{"formula": "Cr4GeC2S", "sg": "P-6m2", "xc": "r²SCAN", "mean Bader basin volume (Cr) [Å³]": 9.0, "mean Bader basin volume (Ge) [Å³]": 19.8, "mean Bader basin volume (C) [Å³]": 10.9, "mean Bader basin volume (S) [Å³]": 17.0}
{"formula": "LaAuSi₃", "sg": "No. 107", "xc": "r²SCAN", "plasma frequency [eV]": 5.05, "rms Fermi velocity [×10⁵ m/s]": 8.03, "resistivity times mean free path [×10⁻¹⁶ Ω m²]": 17.0, "lowest plasma frequency [eV]": 3.29, "highest plasma frequency [eV]": 5.73, "resistivity times mean free path along best axis [×10⁻¹⁶ Ω m²]": 13.7}
{"formula": "α-quartz-type beryllium fluoride", "case": "n-type carriers", "xc": "r²SCAN + SOC", "Seebeck coefficient at 300 K (doping 1e+18 per cm³) [μV/K]": -438, "Seebeck coefficient at 300 K (doping 1e+19 per cm³) [μV/K]": -245, "Seebeck coefficient at 300 K (doping 1e+20 per cm³) [μV/K]": -87}
{"formula": "TaCoRhCu", "sg": "No. 47", "xc": "r²SCAN", "interband ε2 (0.5 eV)": 16, "interband ε2 (0.75 eV)": 21, "interband ε2 (1 eV)": 27, "interband ε2 (1.25 eV)": 37, "interband ε2 (1.5 eV)": 42, "interband ε2 (2 eV)": 41}
{"formula": "HfZr3C2", "sg": "R-3m", "xc": "r²SCAN", "formation energy [eV per atom]": -0.72}
{"formula": "Cu2ZnIn", "sg": "P4/mmm", "xc": "r²SCAN", "quadrupole coupling size (Zn) [MHz]": 7.07, "highest NQR line (Zn) [MHz]": 2.12, "field gradient Vzz (In) [×10²¹ V/m²]": -4.21, "field gradient's asymmetry (In)": 0.01, "quadrupole coupling size (In) [MHz]": 78.5, "highest NQR line (In) [MHz]": 13.1}
{"formula": "Gd₅Fe₂B₆", "sg": "No. 166", "xc": "r²SCAN", "plasma frequency [eV]": 1.81, "rms Fermi velocity [×10⁵ m/s]": 1.96, "resistivity times mean free path [×10⁻¹⁶ Ω m²]": 32.4, "lowest plasma frequency [eV]": 1.77, "highest plasma frequency [eV]": 1.82, "resistivity times mean free path along best axis [×10⁻¹⁶ Ω m²]": 32.2}
{"formula": "Al₂AsP", "sg": "No. 122", "xc": "r²SCAN + SOC", "undoped Seebeck coefficient with scattering by density of states (900 K) [μV/K]": -776}
{"formula": "LaYPd4Al2", "sg": "P-6m2", "xc": "r²SCAN", "volume [Å³ per atom]": 19.7}
{"formula": "Cd₃PtO₂(BO₃)₂", "sg": "No. 12", "xc": "r²SCAN", "electrons per atom (filled shells, O 2p)": 5.1, "band centre from the valence band top (filled shells, O 2p) [eV]": -3.32}
{"formula": "cubic mercury telluride", "sg": "No. 216", "case": "ε_biax = +0.5% in the (110) plane", "xc": "Stillinger-Weber (force field)", "energy relative to the unstrained cell [meV/atom]": 0.333, "mean in-plane stress, positive in tension [GPa]": 0.316}
{"formula": "Cr2FeGaN", "sg": "P4/mmm", "case": "neutral Ga-on-Cr antisite, 30-atom cell", "xc": "r²SCAN+rVV10", "remark": "doubtful", "net spin moment of the cell [μB]": 38.33, "largest spin moment on one atom [μB]": 2.621}
{"formula": "SrPt₆Ga₄", "sg": "No. 187", "xc": "r²SCAN", "shear modulus [GPa]": 52.5, "Young's modulus [GPa]": 142, "Poisson ratio": 0.36, "density [g/cm³]": 13.9, "hydrostatic bulk modulus [GPa]": 165, "universal anisotropy index": 0.02}
{"formula": "Fm-3m HfN(100) on Fd-3m NdMg2(100)", "xc": "r²SCAN+rVV10", "work of separation [J/m²]": 1.96, "shortest distance across [Å]": 2.32, "contact potential [eV]": -1.09}
{"formula": "Y4NiMn3O12", "sg": "P-1", "xc": "r²SCAN+U", "bulk over shear modulus": 2.27, "longitudinal sound speed [km/s]": 7.12, "transverse sound speed [km/s]": 3.75, "mean sound speed [km/s]": 4.19, "Debye temperature [K]": 559, "minimum lattice thermal conductivity [W/(m K)]": 1.6}
{"formula": "wurtzite-derived Zn₂PN₃", "xc": "r²SCANh", "formation energy [eV per atom]": -0.57}